{"compound": "Ba6SeS5", "space_group": "C2/m", "method": "r2SCAN+rVV10", "band gap pressure coefficient [meV/GPa]": -34.2, "computed hydrostatic deformation potential of the gap (dE_g/dlnV) [eV]": 1.56, "computed change in the smallest direct energy gap per unit volumetric strain [eV]": 2.13, "bulk modulus [GPa]": 45.5}
{"compound": "half-Heusler HfCoBi", "method": "r²SCAN", "band gap pressure coefficient [meV/GPa]": 8.5, "computed hydrostatic deformation potential of the gap (dE_g/dlnV) [eV]": -1.15, "computed change in the smallest direct energy gap per unit volumetric strain [eV]": -7.40, "bulk modulus [GPa]": 136}